Ag5Se2F2 (#12)
functional: r2SCAN
Ag 4d contribution to N(E_F) in states per eV per Ag atom: 0.081
Se 4p contribution to N(E_F) in states per eV per Se atom: 0.36
F 2p contribution to N(E_F) in states per eV per F atom: 0.027

Mg2GaSn2 (#36)
functional: r2SCAN
Ga 4s contribution to N(E_F) in states per eV per Ga atom: 0.13
Ga 4p contribution to N(E_F) in states per eV per Ga atom: 0.26
Sn 5s contribution to N(E_F) in states per eV per Sn atom: 0.048
Sn 5p contribution to N(E_F) in states per eV per Sn atom: 0.41

NiVSe4 (#10)
functional: r2SCAN+rVV10
Ni 3d contribution to N(E_F) in states per eV per Ni atom: 0.20
V 3d contribution to N(E_F) in states per eV per V atom: 0.76
Se 4p contribution to N(E_F) in states per eV per Se atom: 0.31

La2Ir4Sn3Ge (#115)
functional: r2SCAN
Ge 4p contribution to N(E_F) in states per eV per Ge atom: 0.50

inverse Heusler Fe2MnGa
functional: r2SCAN
Fe 3d contribution to N(E_F) in states per eV per Fe atom: 0.37
Mn 3d contribution to N(E_F) in states per eV per Mn atom: 0.31
Ga 4s contribution to N(E_F) in states per eV per Ga atom: 0.041
Ga 4p contribution to N(E_F) in states per eV per Ga atom: 0.22

NiRhIrPt (P4mm)
functional: r2SCAN
Ni 3d contribution to N(E_F) in states per eV per Ni atom: 0.84
Rh 4d contribution to N(E_F) in states per eV per Rh atom: 1.01
Ir 5d contribution to N(E_F) in states per eV per Ir atom: 1.00
Pt 5d contribution to N(E_F) in states per eV per Pt atom: 0.58

Y6InP2S3 (#12)
functional: r2SCAN
Y 4d contribution to N(E_F) in states per eV per Y atom: 0.41
In 5s contribution to N(E_F) in states per eV per In atom: 0.005
In 5p contribution to N(E_F) in states per eV per In atom: 0.44
P 3p contribution to N(E_F) in states per eV per P atom: 0.069
S 3p contribution to N(E_F) in states per eV per S atom: 0.063

YAu3Al7 (#167)
functional: r2SCAN
Y 4d contribution to N(E_F) in states per eV per Y atom: 0.28
Au 5d contribution to N(E_F) in states per eV per Au atom: 0.035
Al 3p contribution to N(E_F) in states per eV per Al atom: 0.16

Y4Cu3Au (#25)
functional: r2SCAN
Y 4d contribution to N(E_F) in states per eV per Y atom: 1.13
Cu 3d contribution to N(E_F) in states per eV per Cu atom: 0.069
Au 5d contribution to N(E_F) in states per eV per Au atom: 0.055

Ca2ZnGa6 (C2/m)
functional: r2SCAN
Ca 3d contribution to N(E_F) in states per eV per Ca atom: 0.30
Zn 3d contribution to N(E_F) in states per eV per Zn atom: 0.020
Ga 4s contribution to N(E_F) in states per eV per Ga atom: 0.070
Ga 4p contribution to N(E_F) in states per eV per Ga atom: 0.27

La2Ni3Al9 (#15)
functional: r2SCAN
La 5d contribution to N(E_F) in states per eV per La atom: 0.89
La 4f contribution to N(E_F) in states per eV per La atom: 0.076
Ni 3d contribution to N(E_F) in states per eV per Ni atom: 0.49
Al 3p contribution to N(E_F) in states per eV per Al atom: 0.18

CsRbTlBi (Imm2)
functional: r2SCAN+rVV10
Tl 6s contribution to N(E_F) in states per eV per Tl atom: 0.025
Tl 6p contribution to N(E_F) in states per eV per Tl atom: 0.31
Bi 6s contribution to N(E_F) in states per eV per Bi atom: 0.006
Bi 6p contribution to N(E_F) in states per eV per Bi atom: 0.14

Hg3GaI (#1)
functional: r2SCAN+rVV10
Hg 5d contribution to N(E_F) in states per eV per Hg atom: 0.007
Ga 4s contribution to N(E_F) in states per eV per Ga atom: 0.11
Ga 4p contribution to N(E_F) in states per eV per Ga atom: 0.28
I 5p contribution to N(E_F) in states per eV per I atom: 0.083

Ti4Co2Pt3 (#164)
functional: r2SCAN
Ti 3d contribution to N(E_F) in states per eV per Ti atom: 0.67
Co 3d contribution to N(E_F) in states per eV per Co atom: 0.12
Pt 5d contribution to N(E_F) in states per eV per Pt atom: 0.23

Mg2Ag3Ga (#10)
functional: r2SCAN
Ag 4d contribution to N(E_F) in states per eV per Ag atom: 0.038
Ga 4s contribution to N(E_F) in states per eV per Ga atom: 0.14
Ga 4p contribution to N(E_F) in states per eV per Ga atom: 0.44

Ag3Br3Cl2 (#8)
functional: r2SCAN+rVV10
Ag 4d contribution to N(E_F) in states per eV per Ag atom: 0.15
Br 4p contribution to N(E_F) in states per eV per Br atom: 0.23
Cl 3p contribution to N(E_F) in states per eV per Cl atom: 0.12

PdSn3 (#64)
functional: r2SCAN
Pd 4d contribution to N(E_F) in states per eV per Pd atom: 0.21
Sn 5s contribution to N(E_F) in states per eV per Sn atom: 0.10
Sn 5p contribution to N(E_F) in states per eV per Sn atom: 0.31

Mg2TiIr3 (Cmmm)
functional: r2SCAN
Ti 3d contribution to N(E_F) in states per eV per Ti atom: 0.27
Ir 5d contribution to N(E_F) in states per eV per Ir atom: 0.21

SrIn2As (#38)
functional: r2SCAN+rVV10
Sr 4d contribution to N(E_F) in states per eV per Sr atom: 0.23
In 5s contribution to N(E_F) in states per eV per In atom: 0.081
In 5p contribution to N(E_F) in states per eV per In atom: 0.32
As 4s contribution to N(E_F) in states per eV per As atom: 0.021
As 4p contribution to N(E_F) in states per eV per As atom: 0.20

Sc5Mg4Co2 (Pbam)
functional: r2SCAN
Sc 3d contribution to N(E_F) in states per eV per Sc atom: 1.03
Co 3d contribution to N(E_F) in states per eV per Co atom: 0.45

Pd5AuP2 (#71)
functional: r2SCAN
Pd 4d contribution to N(E_F) in states per eV per Pd atom: 0.29
Au 5d contribution to N(E_F) in states per eV per Au atom: 0.076
P 3p contribution to N(E_F) in states per eV per P atom: 0.53

Ca2Pd4GeAs3 (#115)
functional: r2SCAN
Ca 3d contribution to N(E_F) in states per eV per Ca atom: 0.29
Pd 4d contribution to N(E_F) in states per eV per Pd atom: 0.40
Ge 4s contribution to N(E_F) in states per eV per Ge atom: 0.12
Ge 4p contribution to N(E_F) in states per eV per Ge atom: 0.39
As 4s contribution to N(E_F) in states per eV per As atom: 0.054
As 4p contribution to N(E_F) in states per eV per As atom: 0.58

LaYRh4Si4 (P4/mmm)
functional: r2SCAN
La 5d contribution to N(E_F) in states per eV per La atom: 0.66
La 4f contribution to N(E_F) in states per eV per La atom: 0.066
Y 4d contribution to N(E_F) in states per eV per Y atom: 0.65
Rh 4d contribution to N(E_F) in states per eV per Rh atom: 0.43
Si 3p contribution to N(E_F) in states per eV per Si atom: 0.26

LuPdAs (#189)
functional: r2SCAN
Lu 5d contribution to N(E_F) in states per eV per Lu atom: 0.19
Lu 4f contribution to N(E_F) in states per eV per Lu atom: 0.001
Pd 4d contribution to N(E_F) in states per eV per Pd atom: 0.043
As 4s contribution to N(E_F) in states per eV per As atom: 0.006
As 4p contribution to N(E_F) in states per eV per As atom: 0.051

La3MnCo8 (R3m)
functional: r2SCAN
La 5d contribution to N(E_F) in states per eV per La atom: 0.40
La 4f contribution to N(E_F) in states per eV per La atom: 0.087
Mn 3d contribution to N(E_F) in states per eV per Mn atom: 0.21
Co 3d contribution to N(E_F) in states per eV per Co atom: 0.78

La4GaSe3 (Pm-3m)
functional: r2SCAN+rVV10
La 5d contribution to N(E_F) in states per eV per La atom: 0.38
La 4f contribution to N(E_F) in states per eV per La atom: 0.077
Ga 4s contribution to N(E_F) in states per eV per Ga atom: 0.003
Ga 4p contribution to N(E_F) in states per eV per Ga atom: 0.25
Se 4p contribution to N(E_F) in states per eV per Se atom: 0.027

KCuAm2S4 (#63)
functional: r2SCAN
Cu 3d contribution to N(E_F) in states per eV per Cu atom: 0.25
Am 6d contribution to N(E_F) in states per eV per Am atom: 0.080
Am 5f contribution to N(E_F) in states per eV per Am atom: 1.61
S 3p contribution to N(E_F) in states per eV per S atom: 0.26

Y2MnIr4Si3 (P-4m2)
functional: r2SCAN
Y 4d contribution to N(E_F) in states per eV per Y atom: 0.60
Mn 3d contribution to N(E_F) in states per eV per Mn atom: 0.41
Ir 5d contribution to N(E_F) in states per eV per Ir atom: 0.32
Si 3p contribution to N(E_F) in states per eV per Si atom: 0.34

Hf3TaAl8 (#160)
functional: r2SCAN
Hf 5d contribution to N(E_F) in states per eV per Hf atom: 0.83
Ta 5d contribution to N(E_F) in states per eV per Ta atom: 1.07
Al 3p contribution to N(E_F) in states per eV per Al atom: 0.10

SrLaNi2Sn4 (#38)
functional: r2SCAN
Sr 4d contribution to N(E_F) in states per eV per Sr atom: 0.29
La 5d contribution to N(E_F) in states per eV per La atom: 0.60
La 4f contribution to N(E_F) in states per eV per La atom: 0.085
Ni 3d contribution to N(E_F) in states per eV per Ni atom: 0.52
Sn 5s contribution to N(E_F) in states per eV per Sn atom: 0.044
Sn 5p contribution to N(E_F) in states per eV per Sn atom: 0.28

LaRh4In (#216)
functional: r2SCAN
La 5d contribution to N(E_F) in states per eV per La atom: 0.61
La 4f contribution to N(E_F) in states per eV per La atom: 0.073
Rh 4d contribution to N(E_F) in states per eV per Rh atom: 1.37
In 5s contribution to N(E_F) in states per eV per In atom: 0.22
In 5p contribution to N(E_F) in states per eV per In atom: 0.17

Ba2PtAg3 (Fmmm)
functional: r2SCAN
Ba 5d contribution to N(E_F) in states per eV per Ba atom: 0.45
Pt 5d contribution to N(E_F) in states per eV per Pt atom: 0.22
Ag 4d contribution to N(E_F) in states per eV per Ag atom: 0.036